{"formula": "monoclinic ScSi4B18C", "sg": "C2/m", "case": "electrons", "xc": "r2SCAN+SOC", "remark": "The undoped crystal's own electrons and holes change the coefficient by 10 μV/K or more up to 10¹⁸ per cm³ at 900 K, and the second set's often at heavier doping and lower temperature too. Those values hang on the gap, and on giving electrons and holes the same relaxation time. r2SCAN usually makes a gap too narrow", "peak relaxation-time-normalized power factor at 300 K with S at least 100 μV K⁻¹ in absolute value [×10¹⁰ W/(m K² s)]": 4.7}
{"formula": "rhombohedral Mg2AgAl3", "sg": "R-3m", "xc": "r²SCAN", "reflectance trough wavelength [nm]": 610, "reflectance at the dip [%]": 75}